Computed values

r2SCAN gives ZrMnZn11 (C2/m) a main component Vzz of the EFG tensor at Zr of -4.55 ×10²¹ V/m², a (Vxx − Vyy)/Vzz at the Zr site of 0.21, an unsigned quadrupole coupling constant (QCC) of Zr of 19.4 MHz, a highest Zr NQR frequency of 5.76 MHz, a main component Vzz of the EFG tensor at Mn of 2.54 ×10²¹ V/m² and a (Vxx − Vyy)/Vzz at the Mn site of 0.74.
r²SCAN+rVV10 shifted to the HSE06 gap gives LiAgIn2Se4 (I-4) an index of refraction at 589 nm for light polarized perpendicular to the c-axis of 2.82 and a refractive index n in the crystallographic c direction at λ = 589 nm of 2.79.
r²SCAN+rVV10 predicts that C16H13FN2O6 (P2_1) has an effective mass of electrons along the crystallographic b axis of 6.7 mₑ.
r2SCAN gives Gd2TiO5 (Pnma) (absolute temperature 600 K) a κL of 3.6 W/(m·K), an isotopically pure lattice thermal conductivity of 3.6 W/(m·K), a phonon thermal conductivity for a grain size of 100 nm of 2.6 W/(m·K), a lattice thermal diffusivity of 1.3 mm²/s, a heat capacity at constant volume (Cv) of 2.78 MJ/(m³ K) and a heat-capacity-weighted anharmonic phonon linewidth as a percentage of frequency of 4.8.
r2SCAN predicts that MgGa2Ge2 (P-3m1) has an imaginary part of the dielectric constant due to interband transitions at 0.5 eV of 19, an imaginary part of the dielectric constant due to interband transitions at 0.75 eV of 15, an imaginary part of the dielectric constant due to interband transitions at 1 eV of 14, an imaginary part of the dielectric constant due to interband transitions at 1.25 eV of 17, an imaginary part of the dielectric constant due to interband transitions at 1.5 eV of 17 and an imaginary part of the dielectric constant due to interband transitions at 2 eV of 26.
r²SCAN+rVV10 with HSE06 band edges gives Sb(0001) on CaF2(110) (fluorite structure) an n-type Schottky barrier height of 5.29 eV.
SOGGA predicts that BaCaBiF (P4/nmm) has a formation energy from the elements of -1.96 eV per atom.
r2SCAN predicts that ZrNb3Mo3Al (R3) (remark: doubtful: the average over energy may be far from the value at the Fermi level itself, and can even change the other way) has a density of states within about 0.2 eV of the Fermi energy of 0.591 states/eV per atom.
r2SCAN gives SrAu4Sb (F-43m) an average net Bader charge per Sr atom of 1.45 e, an average net Bader charge per Au atom of -0.34 e and an average net Bader charge per Sb atom of -0.09 e.
r2SCAN predicts that SrRuO3 (C2/c) (remark: elastically unstable) has a density of 5.64 g/cc. As measured, SrRuO3 (orthorhombic, Pnma) has a density of 6.484 g/cm³.
r2SCAN gives Cu3GeO2(PO4)2 (P2_1/m) a highest lattice vibrational frequency of 1149 cm^-1, a maximum longitudinal phonon frequency at the Gamma point of 1149 cm^-1, a mean phonon frequency of 453 cm^-1, a Debye temperature θD from the average phonon frequency of 870 K, a max. phononic bandgap width of 113 cm^-1 and a zero-point vibrational energy (ZPVE) of 84.3 meV/atom.
r2SCAN gives Cd4ZnO5 (I4) an occupation n_4d per Cd atom of 9.9, a normalized first moment of the occupied Cd 4d projected density of states about the VBM of -6.91 eV, an occupation n_3d per Zn atom of 9.9, a normalized first moment of the occupied Zn 3d projected density of states about the VBM of -4.83 eV, an occupation n_2p per O atom of 5.3 and a normalized first moment of the occupied O 2p projected density of states about the VBM of -2.34 eV.